{"formula": "TaNbCo6", "sg": "P4/mmm, no. 123", "xc": "PBE", "unit cell volume [Å³]": 96.24, "number of formula units Z": 1}
{"formula": "InSbTe4", "sg": "C2/m, no. 12", "xc": "vdW-DF-cx", "unit cell volume [Å³]": 841.4, "number of atoms in the cell": 24}
{"formula": "Y6CuTe5", "sg": "C2/m, no. 12", "xc": "r²SCAN+rVV10", "unit cell volume (Z = 2) [Å³]": 682.6, "volume per atom [Å³]": 28.44}
{"formula": "NbMoTiVSi4", "sg": "Pmm2, no. 25", "xc": "LDA", "unit cell volume (8 atoms) [Å³]": 113.4, "volume per atom [Å³]": 14.17}
{"formula": "Zr3PtB3", "sg": "C2/m, no. 12", "xc": "r²SCAN", "unit cell volume [Å³]": 1173, "number of formula units Z": 12, "volume per atom [Å³]": 13.96}
{"formula": "Ga7AlN4P4", "sg": "P3m1", "xc": "PET-OMat-S (machine-learned potential)", "unit cell volume [Å³]": 257.3, "number of formula units Z": 1}
{"formula": "In2GaAs3", "sg": "I-4m2, no. 119", "xc": "PET-OMat-S (machine-learned potential)", "unit cell volume [Å³]": 331.9, "number of formula units Z": 2, "volume per atom [Å³]": 27.66}
{"formula": "Ag2Au", "sg": "C2/c", "xc": "PBEsol", "unit cell volume (Z = 4) [Å³]": 200.9, "volume per atom [Å³]": 16.75}
{"formula": "MgLuNi2P2", "sg": "P-3m1", "xc": "SevenNet-l3i5 (machine-learned potential)", "unit cell volume [Å³]": 93.27, "number of atoms in the cell": 6, "volume per atom [Å³]": 15.54}
{"formula": "Cs2ScAlTe4", "sg": "C2, no. 5", "xc": "SOGGA11", "remark": "doubtful: it relaxed to a cell whose proportions differ from the given one's by over 8%", "unit cell volume (16 atoms) [Å³]": 921.3}
{"formula": "GeAs2STe3", "sg": "R3m, no. 160", "xc": "r²SCAN+rVV10", "unit cell volume (hexagonal axes) [Å³]": 549.0, "number of atoms in the cell": 21, "volume per atom [Å³]": 26.14}
{"formula": "ZnReF6", "sg": "R-3, no. 148", "xc": "SevenNet-l3i5 (machine-learned potential)", "unit cell volume (hexagonal axes) [Å³]": 337.7, "number of atoms in the cell": 24, "volume per atom [Å³]": 14.07}
{"formula": "Ti4O", "sg": "Pm-3m", "xc": "MACE-MPA-0 (machine-learned potential)", "unit cell volume (Z = 1) [Å³]": 69.23}
{"formula": "hcp Al", "sg": "P63/mmc", "xc": "r²SCAN", "unit cell volume (2 atoms) [Å³]": 32.07, "volume per atom [Å³]": 16.03}
{"formula": "In2Ga2Se3Te", "sg": "P3m1, no. 156", "xc": "PBE+D3(BJ)", "unit cell volume (8 atoms) [Å³]": 226.1, "volume per atom [Å³]": 28.26}
{"formula": "Ag2MgSnS4", "sg": "I-42m", "xc": "HSE06", "unit cell volume (Z = 2) [Å³]": 385.0}
{"formula": "HFeO2", "sg": "Cm, no. 8", "xc": "MACE-MPA-0 (machine-learned potential)", "remark": "doubtful", "unit cell volume (8 atoms) [Å³]": 77.08}
{"formula": "TaNbRu3", "sg": "Cmmm, no. 65", "xc": "PET-MAD-S 1.6 (machine-learned potential)", "unit cell volume (20 atoms) [Å³]": 313.6}
{"formula": "SrMg4O5", "sg": "C2/m, no. 12", "xc": "PBEsol", "unit cell volume [Å³]": 223.3, "number of formula units Z": 2, "volume per atom [Å³]": 11.17}
{"formula": "CaSnO3", "sg": "R-3, no. 148", "xc": "PBEsol+D3", "unit cell volume (hexagonal axes, 30 atoms) [Å³]": 403.2}
{"formula": "ZrSnS4", "sg": "Cm", "xc": "r²SCAN+D3(BJ)", "unit cell volume (Z = 4) [Å³]": 556.3}
{"formula": "Cs6Ag3AuI2", "sg": "C2, no. 5", "xc": "r²SCAN", "unit cell volume [Å³]": 1332, "number of formula units Z": 2, "volume per atom [Å³]": 55.49}
{"formula": "Co3SiP5", "sg": "Pmn21", "xc": "r²SCAN", "unit cell volume (18 atoms) [Å³]": 232.2}
{"formula": "KCl", "sg": "Cmcm, no. 63", "xc": "PET-OMAD-S+D3(BJ) (machine-learned potential)", "unit cell volume (8 atoms) [Å³]": 285.8}